Computed values

We ran r2SCAN+rVV10 on Cs2 Ho2 Pa1 S6 (No. 12) and found that its Pa spin moment magnitude (with SOC, without 4f moments) is 0.88 Bohr magnetons and its total m_s (with SOC, excl. 4f) is 0.95 μB per formula unit.
When Er1 Pu1 Rb2 Te4 (No. 10) is calculated with r2SCAN+rVV10, the Pu spin moment magnitude (with SOC, without 4f moments) is 4.78 Bohr magnetons.